Simulation summary

## SnO2-ZnO-Al2O3 glass (molar ratio 54.3:37:8.7)
r²SCAN+rVV10 results
remark: a learned potential made the glass; this method failed its lab check; its conductivities tend to be low
AF thermal conductivity at 600 K: 0.920 W/mK